First-principles data

## ordered Ga0.5Al0.5N (space group P4/mmm, tetragonal), ε = -3% along [001], all other strain components zero
HSE06@PBE results
calculated band gap: 2.65 eV

## rhombohedral Bi (space group R-3m), (0001) surface, 7.8 Å film
PBEsol results
surface energy: 0.27 J m-2
experiment: Bi (phase not stated): mean surface energy = 0.55 J/m² (523 K, approximate value)

## cubic barium difluoride (space group Fm-3m, cubic)
r2SCAN+rVV10 results
lowest zone-center optical phonon frequency (negative if imaginary): 194.4 cm-1

## Rb2TiSi3O9 (space group P6_3/m, hexagonal)
r²SCAN results
calculated band gap: 3.77 eV

## vanadium metal (V) (space group Im-3m, cubic)
AM05 results
density of states within about 0.4 eV of the Fermi energy: 1.559 states/eV per atom

## L12 HfRh3
BLYP results
density of states within about 0.2 eV of the Fermi energy: 0.862 states/eV per atom
average band velocity magnitude at EF: 4.473 10⁵ m/s

## Li3Mg3Cu2 (space group I-4m2, tetragonal)
r²SCAN results
calculated density: 2.67 g/cm3
cohesive energy Ec: 2.21 eV per atom
Fermi-level density of states: 0.314 per eV per atom

## LiV2O4 (space group Imma, orthorhombic)
r2SCAN+U results
maximum local magnetic moment: 1.38 μ_B
Js: 0.50 T
energetic preference for ferromagnetism over the lowest-lying alternative ordering: 6.1 meV per magnetic atom

## Tl2Pb5F12 (space group I4/mmm)
r2SCAN+rVV10 results
calculated density: 8.12 g/cm3
formation energy with respect to competing phases: 15 meV atom⁻¹
cohesive energy Ec: 4.05 eV per atom

## Ca3ZnMnO6 (space group R-3c, rhombohedral)
r2SCAN+U results
net magnetization: 0.00 μB/atom

## SrPdBi (space group P6_3/mmc, hexagonal)
r²SCAN results
net magnetization: 0.05 μB/atom

## SmTmBC2 (space group I4mm, tetragonal)
r²SCAN results
calculated density: 8.04 g/cm3
formation energy with respect to competing phases: 33 meV atom⁻¹
Fermi-level density of states: 0.42 per eV per atom